{"compound": "Sr2NCl3", "space_group": "#12", "method": "r²SCAN+rVV10", "m*_DOS (electrons) [m_e]": 8.6, "effective DOS N_c (T = 300 K) [per cm³]": 6.3e+20, "energy separation to the next conduction band [eV]": 1.06, "hole effective mass m_h* [m_e]": 4.3, "m*_DOS,h [m_e]": 6.1, "effective density of states at the valence band edge at 300 K [per cm³]": 3.8e+20}
{"compound": "ZnCu6Ge", "space_group": "#187", "method": "optB86b-vdW", "cell volume per atom [Å^3/atom]": 12.3}
{"compound": "film of B2 PrCd(100) on tetragonal WO3(001)", "method": "r²SCAN+rVV10", "shortest nearest-neighbour distance across the interface [Å]": 2.42, "interface dipole potential step ΔV [eV]": -2.86}
{"compound": "beta-cristobalite silicon(IV) oxide", "space_group": "#122", "method": "HSE06+BSE", "E_b^exc of the direct-exciton ground state [eV]": 1.345, "n at 589 nm including e–h interaction": 1.545, "lab value": "SiO2 (amorphous): refractive index 1.458 (fibre core); SiO2 (α-quartz, P3121): exciton binding energy 0.6 eV (single crystal, approximate, absorption edge minus first exciton peak)"}
{"compound": "U4CeO10", "space_group": "#139", "method": "r²SCAN+U", "size of the spin moment per cerium atom with spin-orbit interaction included [μ_B]": 0.54, "size of the spin moment per uranium atom with spin-orbit interaction included [μ_B]": 1.50, "net spin moment with SOC [μB per formula unit]": 7.47}
{"compound": "Ti8Sr12O27", "space_group": "#2", "method": "r²SCAN+U", "modulus of rigidity [GPa]": 78.6, "Young's modulus of elasticity [GPa]": 198, "Poisson ratio": 0.26, "D_calc [g/cc]": 4.94, "bulk modulus −V(∂P/∂V) [GPa]": 136, "universal anisotropy factor A_U": 0.06}
{"compound": "Al4MnCr", "space_group": "#123", "method": "r²SCAN", "plasma frequency ω_p [eV]": 4.09, "root-mean-square Fermi velocity [×10⁵ m/s]": 5.41, "product of electrical resistivity ρ and carrier mean free path λ [×10⁻¹⁶ Ω m²]": 17.2, "lowest free-carrier plasma energy [eV]": 1.72, "ω_p,max [eV]": 4.86, "product of resistivity and electron mean free path along the most favourable axis [×10⁻¹⁶ Ω m²]": 12.1}
{"compound": "Cu7P", "space_group": "#225", "method": "r²SCAN", "Cu 3d PDOS per atom integrated over occupied states": 9.8, "centroid of the occupied Cu 3d PDOS (E_F = 0) [eV]": -3.35, "P 3p PDOS per atom integrated over occupied states": 4.0, "centroid of the occupied P 3p PDOS (E_F = 0) [eV]": -5.19}
{"compound": "Pt2Cu5Ge", "space_group": "Pbam", "system": "neutral Cu-on-Pt antisite, 32-atom cell", "method": "optB88-vdW", "N(E) within ~0.4 eV of E_F [states/eV per atom]": 0.331}
{"compound": "Zr2Fe3Ge", "space_group": "P63/mmc", "method": "r²SCAN", "cell volume per atom [Å^3/atom]": 15.1}
{"compound": "defect chalcopyrite mercury indium selenide", "method": "r²SCAN+rVV10", "incompressibility [GPa]": 34}
{"compound": "(01-18) Sn2CdSb2 surface", "space_group": "#166", "method": "r²SCAN+rVV10", "remark": "perhaps lowered by a distortion", "surface energy [J/m2]": 0.53}
{"compound": "Au2BaF8", "space_group": "#97", "method": "r²SCAN", "heat capacity per unit mass at constant volume and 298 K [J/g·K]": 0.341}
{"compound": "Fe3Mn3MgP4", "space_group": "#187", "method": "r²SCAN", "Mn 3d PDOS at E_F (states/eV/Mn atom)": 0.25, "Fe 3d PDOS at E_F (states/eV/Fe atom)": 0.51, "P 3p PDOS at E_F (states/eV/P atom)": 0.16}
{"compound": "BiInLi2Cl6", "space_group": "#148", "method": "GGA-PBEsol", "CBM effective mass [m_e]": 0.72}
{"compound": "Ca2SrSe3", "space_group": "#164", "system": "Se_i", "method": "r²SCAN+rVV10 with HSE06 band edges", "unpaired-electron count n_unp at a net charge of +2": 0.00, "unpaired-electron count n_unp at a net charge of +1": 1, "unpaired-electron count n_unp at a net charge of 0": 0.00}
{"compound": "R-3m PtCoO2(11-20) on I-42m Zr3GeO8(101)", "method": "r²SCAN+rVV10", "shortest nearest-neighbour distance across the interface [Å]": 1.86, "interface dipole potential step ΔV [eV]": 0.40}
{"compound": "(021) Mg5CuO6 surface", "space_group": "#12", "system": "terminated by half a plane of O over half a plane of Cu, half a plane of O and Mg, from the bulk band edges", "method": "HSE", "valence band maximum below the vacuum level [eV]": 6.33}
{"compound": "Mg2V2O7 (magnesium pyrovanadate)", "space_group": "#15", "system": "electrons", "method": "HSE06 with spin–orbit coupling", "thermopower at 900 K for a doping level of 1e+18 cm⁻³ [μV K⁻¹]": -810, "thermopower at 900 K for a doping level of 1e+19 cm⁻³ [μV K⁻¹]": -611, "thermopower at 900 K for a doping level of 1e+20 cm⁻³ [μV K⁻¹]": -413, "thermopower at 900 K for a doping level of 1e+21 cm⁻³ [μV K⁻¹]": -213}
{"compound": "ZnAs2 (zinc diarsenide)", "space_group": "#141", "method": "r²SCAN+rVV10", "net magnetic moment μ [μB/atom]": 0.00}
{"compound": "Ru2LuSb", "space_group": "#225", "method": "r²SCAN", "cell volume per atom [Å^3/atom]": 16.9}
{"compound": "CrMgP4O12", "space_group": "#15", "method": "r²SCAN+U", "magnetization [T]": 0.21}
{"compound": "AlLaSeS", "space_group": "#6", "system": "under biaxial strain of -1.6% in the (001) plane", "method": "PET-OMAD-S (machine-learned potential)", "remark": "without LO-TO splitting", "highest optical phonon frequency at Γ [1/cm]": 306}
{"compound": "InAu3Pd2", "space_group": "#70", "method": "r²SCAN", "unscreened plasma energy of the conduction electrons [eV]": 7.04, "minimum unscreened plasma energy over polarizations [eV]": 6.22, "localized surface plasmon resonance quality factor −ε_1/ε_2 at 633 nm": 0.70, "solar absorptivity of the opaque material [%]": 30, "luminous transmittance T_lum for a 10 nm thin film [%]": 39, "width of the hyperbolic frequency range [eV]": 0.00}